Simulation summary

Ti2VPdN (P4/mmm)
functional: r2SCAN
energy above hull: 17 meV/atom
cohesive energy: 5.61 eV/atom
states at Fermi level: 0.34 per eV per atom
unenhanced Sommerfeld coefficient: 3.95 mJ/(mol K²)
density: 6.68 g/cm³

LaMgZn2 (P63/mmc)
functional: r2SCAN
energy above hull: 0.0 meV/atom
cohesive energy: 2.49 eV/atom
states at Fermi level: 0.37 per eV per atom
unenhanced Sommerfeld coefficient: 3.48 mJ/(mol K²)
density: 5.43 g/cm³
experimental value: LaMgZn2 (phase not stated): Sommerfeld coefficient 5.4 mJ/(mol K²) (polycrystal, specific heat)